Computed values

Q: What does r²SCAN give for Au$_2$GaAl$_3$ (space group P$\bar{4}$m2)?
A: The Au 5d PDOS per atom integrated over occupied states is 9.5, the band center ε_5d − E$_F$ of occupied Au states is -6.23 eV, the Ga 4s PDOS per atom integrated over occupied states is 1.2, the band center ε_4s − E$_F$ of occupied Ga states is -6.77 eV, the Ga 4p PDOS per atom integrated over occupied states is 2.3 and the band center ε_4p − E$_F$ of occupied Ga states is -3.70 eV.

Task: estimate the r²SCAN result for Sr$_2$PdSn$_2$O$_8$ (space group C2/m).
Answer: O 2p PDOS per atom integrated over occupied states 5.0 and DOS-weighted average of E − E$_{VBM}$ over occupied O 2p states -2.15 eV

Task: estimate the r²SCAN result for Tl$_3$InO$_6$ (space group R$\bar{3}$).
Answer: In 5p PDOS per atom integrated over occupied states 0.7, DOS-weighted average of E − E$_{VBM}$ over occupied In 5p states -2.71 eV, O 2p PDOS per atom integrated over occupied states 4.9 and DOS-weighted average of E − E$_{VBM}$ over occupied O 2p states -1.82 eV

Q: What does r²SCAN give for Rb$_2$CeNi$_3$S$_6$ (space group Fmmm)?
A: The Rb 4p PDOS per atom integrated over occupied states is 6.0, the DOS-weighted average of E − E$_{VBM}$ over occupied Rb 4p states is -10.81 eV, the Ce 5d PDOS per atom integrated over occupied states is 2.2, the Ce 4f PDOS per atom integrated over occupied states is 1.0, the DOS-weighted average of E − E$_{VBM}$ over occupied Ce 4f states is -0.92 eV and the Ni 3d PDOS per atom integrated over occupied states is 8.7.

Q: What does r²SCAN give for Pb$_4$O(BO$_3$)(PO$_4$) (space group P2$_1$/c)?
A: The P 3p PDOS per atom integrated over occupied states is 1.1, the DOS-weighted average of E − E$_{VBM}$ over occupied P 3p states is -5.16 eV, the O 2p PDOS per atom integrated over occupied states is 5.0 and the DOS-weighted average of E − E$_{VBM}$ over occupied O 2p states is -2.86 eV.

Task: estimate the r²SCAN result for LaAgBiO (space group P4/nmm).
Answer: Bi 6s PDOS per atom integrated over occupied states 1.8, band center ε_6s − E$_F$ of occupied Bi states -10.88 eV, Bi 6p PDOS per atom integrated over occupied states 3.8, band center ε_6p − E$_F$ of occupied Bi states -2.08 eV, O 2p PDOS per atom integrated over occupied states 4.7 and band center ε_2p − E$_F$ of occupied O states -4.43 eV

Q: What does r²SCAN give for Y$_3$Al$_5$ (space group Pnma)?
A: The Y 4d PDOS per atom integrated over occupied states is 2.2, the band center ε_4d − E$_F$ of occupied Y states is -1.66 eV, the Al 3p PDOS per atom integrated over occupied states is 2.2 and the band center ε_3p − E$_F$ of occupied Al states is -2.48 eV.

Task: estimate the r²SCAN result for LaCuMg$_2$S$_4$ (space group Cmcm).
Answer: La 5d PDOS per atom integrated over occupied states 1.8, La 4f PDOS per atom integrated over occupied states 0.2, DOS-weighted average of E − E$_{VBM}$ over occupied La 4f states -1.92 eV, Cu 3d PDOS per atom integrated over occupied states 9.7, DOS-weighted average of E − E$_{VBM}$ over occupied Cu 3d states -2.02 eV and S 3p PDOS per atom integrated over occupied states 5.1

Q: What does r²SCAN give for Cu$_2$InAlSe$_4$ (space group I$\bar{4}$2m)?
A: The Se 4p PDOS per atom integrated over occupied states is 4.7 and the DOS-weighted average of E − E$_{VBM}$ over occupied Se 4p states is -3.81 eV.

Task: estimate the r²SCAN result for LaPdSi$_3$ (space group I4mm).
Answer: Si 3p PDOS per atom integrated over occupied states 2.7 and band center ε_3p − E$_F$ of occupied Si states -3.90 eV

Task: estimate the r²SCAN result for PtCu6Zn2 (space group C2/m).
Answer: Pt 5d PDOS per atom integrated over occupied states 9.3, band center ε_5d − E$_F$ of occupied Pt states -3.50 eV, Cu 3d PDOS per atom integrated over occupied states 9.8, band center ε_3d − E$_F$ of occupied Cu states -3.07 eV, Zn 3d PDOS per atom integrated over occupied states 10 and band center ε_3d − E$_F$ of occupied Zn states -7.65 eV

Q: What does r2SCAN+U give for K3NiPd2O6 (space group C2/m)?
A: The K 3p PDOS per atom integrated over occupied states is 5.9, the DOS-weighted average of E − E$_{VBM}$ over occupied K 3p states is -14.39 eV, the Ni 3d PDOS per atom integrated over occupied states is 8.2, the DOS-weighted average of E − E$_{VBM}$ over occupied Ni 3d states is -3.97 eV, the Pd 4d PDOS per atom integrated over occupied states is 8.1 and the DOS-weighted average of E − E$_{VBM}$ over occupied Pd 4d states is -4.32 eV.

Task: estimate the r²SCAN result for V$_2$Pd$_2$C (space group R$\bar{3}$m).
Answer: V 3d PDOS per atom integrated over occupied states 3.8, band center ε_3d − E$_F$ of occupied V states -2.86 eV, Pd 4d PDOS per atom integrated over occupied states 9.3, band center ε_4d − E$_F$ of occupied Pd states -3.12 eV, C 2p PDOS per atom integrated over occupied states 3.3 and band center ε_2p − E$_F$ of occupied C states -4.91 eV

Q: What does r²SCAN give for SrRh$_6$Bi$_4$ (space group P$\bar{6}$m2)?
A: The Rh 4d PDOS per atom integrated over occupied states is 8.5, the band center ε_4d − E$_F$ of occupied Rh states is -2.28 eV, the Bi 6s PDOS per atom integrated over occupied states is 1.7, the band center ε_6s − E$_F$ of occupied Bi states is -11.86 eV, the Bi 6p PDOS per atom integrated over occupied states is 3.2 and the band center ε_6p − E$_F$ of occupied Bi states is -4.03 eV.

Q: What does r2SCAN+rVV10 give for C$_{12}$H$_{19}$NOZn (space group P$\bar{1}$)?
A: The C 2p PDOS per atom integrated over occupied states is 2.9, the DOS-weighted average of E − E$_{VBM}$ over occupied C 2p states is -5.29 eV, the O 2p PDOS per atom integrated over occupied states is 5.0 and the DOS-weighted average of E − E$_{VBM}$ over occupied O 2p states is -3.15 eV.

Q: What does r2SCAN+rVV10 give for Sr$_4$SbAsI$_2$ (space group P2/m)?
A: The As 4p PDOS per atom integrated over occupied states is 5.0, the DOS-weighted average of E − E$_{VBM}$ over occupied As 4p states is -0.90 eV, the I 5p PDOS per atom integrated over occupied states is 5.7 and the DOS-weighted average of E − E$_{VBM}$ over occupied I 5p states is -4.05 eV.

Task: estimate the r²SCAN result for Ce$_2$CoGe (space group P2$_1$/m).
Answer: Ce 5d PDOS per atom integrated over occupied states 2.4, band center ε_5d − E$_F$ of occupied Ce states -2.08 eV, Ce 4f PDOS per atom integrated over occupied states 1.1, band center ε_4f − E$_F$ of occupied Ce states -1.03 eV, Co 3d PDOS per atom integrated over occupied states 7.8 and band center ε_3d − E$_F$ of occupied Co states -2.45 eV

Task: estimate the r2SCAN+rVV10 result for LaGaBr$_4$ (space group C2/m).
Answer: Br 4p PDOS per atom integrated over occupied states 5.3 and DOS-weighted average of E − E$_{VBM}$ over occupied Br 4p states -2.29 eV

Q: What does r2SCAN+rVV10 give for Ca2P2S6 (space group C2/m)?
A: The P 3p PDOS per atom integrated over occupied states is 2.9, the S 3p PDOS per atom integrated over occupied states is 4.8 and the DOS-weighted average of E − E$_{VBM}$ over occupied S 3p states is -1.70 eV.

Q: What does r2SCAN+rVV10 give for C10H8Br2N2Pb (space group C2/c)?
A: The Pb 6p PDOS per atom integrated over occupied states is 1.2, the DOS-weighted average of E − E$_{VBM}$ over occupied Pb 6p states is -2.37 eV, the C 2p PDOS per atom integrated over occupied states is 2.8, the DOS-weighted average of E − E$_{VBM}$ over occupied C 2p states is -5.34 eV, the Br 4p PDOS per atom integrated over occupied states is 5.5 and the DOS-weighted average of E − E$_{VBM}$ over occupied Br 4p states is -1.29 eV.

Q: What does r²SCAN give for La$_2$SnGe (space group P2$_1$/m)?
A: The Sn 5p PDOS per atom integrated over occupied states is 2.7, the band center ε_5p − E$_F$ of occupied Sn states is -2.14 eV, the Ge 4s PDOS per atom integrated over occupied states is 1.4, the band center ε_4s − E$_F$ of occupied Ge states is -8.23 eV, the Ge 4p PDOS per atom integrated over occupied states is 2.8 and the band center ε_4p − E$_F$ of occupied Ge states is -2.16 eV.

Task: estimate the r²SCAN result for Y$_2$Ir$_3$AuGe$_4$ (space group P$\bar{4}$m2).
Answer: Y 4d PDOS per atom integrated over occupied states 2.0, band center ε_4d − E$_F$ of occupied Y states -2.71 eV, Ir 5d PDOS per atom integrated over occupied states 8.1, band center ε_5d − E$_F$ of occupied Ir states -3.07 eV, Au 5d PDOS per atom integrated over occupied states 9.5 and band center ε_5d − E$_F$ of occupied Au states -5.69 eV

Task: estimate the r2SCAN+rVV10 result for FrGdCdSe$_3$ (space group Cmcm).
Answer: Gd 5d PDOS per atom integrated over occupied states 1.8, Gd 4f PDOS per atom integrated over occupied states 7.1, DOS-weighted average of E − E$_{VBM}$ over occupied Gd 4f states -4.45 eV, Cd 4d PDOS per atom integrated over occupied states 10, DOS-weighted average of E − E$_{VBM}$ over occupied Cd 4d states -7.99 eV and Se 4p PDOS per atom integrated over occupied states 4.9

Task: estimate the r²SCAN result for Pt$_2$NiIn (space group I4/mmm).
Answer: In 5p PDOS per atom integrated over occupied states 2.3 and band center ε_5p − E$_F$ of occupied In states -4.42 eV